r2SCAN+rVV10 gives amorphous In35Si30Sn18Ga17 oxide (remark: a learned potential made the glass) a density of 5.145 g/cm³, a Young's modulus of 100.335 GPa, a mean coordination of the cations of 5.005, a mean bond length of 1.974 Å and a formation energy of -2.169 eV/atom.
r2SCAN+U predicts that CuCdSnO4 [Imma] has a field gradient Vzz (Cu) of -16.2 ×10²¹ V/m², a field gradient's asymmetry (Cu) of 0.17, a quadrupole coupling size (Cu) of 85.9 MHz, a highest NQR line (Cu) of 43.2 MHz, a field gradient Vzz (Cd) of -3.17 ×10²¹ V/m² and a field gradient's asymmetry (Cd) of 0.61.
DFT-r2SCAN predicts that Sc2MgZn2 [P4/mbm] has a field gradient Vzz (Sc) of 2.21 ×10²¹ V/m², a field gradient's asymmetry (Sc) of 0.62, a quadrupole coupling size (Sc) of 11.8 MHz, a highest NQR line (Sc) of 2.42 MHz, a field gradient Vzz (Mg) of 1.08 ×10²¹ V/m² and a field gradient's asymmetry (Mg) of 0.00.
DFT-r2SCAN gives Pt5InAs [P4/mmm] a states at the Fermi level of 0.14 per eV per atom.
DFT-HSE06 predicts that NaLiUBr6 [P-31c] has a calculated least direct gap of 3.14 eV.
DFT-r2SCAN gives Fe4Co2SnSi [P-4m2] a states at the Fermi level per eV per atom of its element (Fe 3d) of 0.62, a states at the Fermi level per eV per atom of its element (Co 3d) of 0.87, a states at the Fermi level per eV per atom of its element (Sn 5s) of 0.031, a states at the Fermi level per eV per atom of its element (Sn 5p) of 0.20 and a states at the Fermi level per eV per atom of its element (Si 3p) of 0.23.
r2SCAN+SOC predicts that TiNiGe [Pnma] (remark: The undoped crystal's own electrons and holes change the coefficient by 10 μV/K or more up to 10²¹ per cm³ at 300 K, up to 10²¹ at 600 K and up to 10²¹ at 900 K, and the second set's often at heavier doping and lower temperature too. Those values, of which some even have their sign reversed, hang on the overlap, and on giving electrons and holes the same relaxation time. HSE06 gives these bands no gap) has a undoped Seebeck coefficient (300 K) of -27 μV/K, a undoped Seebeck coefficient (600 K) of -33 μV/K and a undoped Seebeck coefficient (900 K) of -34 μV/K.
r2SCAN+rVV10 predicts that Sr3NiP2 [Pnma] has a mean Bader charge (Sr) of 1.31 e, a mean Bader charge (Ni) of -0.41 e and a mean Bader charge (P) of -1.76 e.
DFT-r2SCAN predicts that MgNiCu2 [I4/mmm] has a mean Bader basin volume (Mg) of 5.0 Å³, a mean Bader basin volume (Ni) of 15.2 Å³ and a mean Bader basin volume (Cu) of 14.8 Å³.
DFT-r2SCAN gives Pt2Te [C2/m] a states at the Fermi level per eV per atom of its element (Pt 5d) of 0.32, a states at the Fermi level per eV per atom of its element (Te 5s) of 0.060 and a states at the Fermi level per eV per atom of its element (Te 5p) of 0.37.
r2SCAN+SOC predicts that electrons in the conduction band of B1 CsBr has a highest power factor over relaxation time (with a coefficient of at least 100 microvolt per K, 300 K) of 2.6 ×10¹⁰ W/(m K² s) and a highest power factor over relaxation time (with a coefficient of at least 100 microvolt per K, 600 K) of 7.3 ×10¹⁰ W/(m K² s).
r2SCAN+rVV10 gives Cu6TaNbTe8 [P-4m2] (for T = 300 K) a median free path (heat carriers) of 93 nm, a median speed (heat carriers) of 1.6 km/s and a median lifetime (heat carriers) of 51 ps.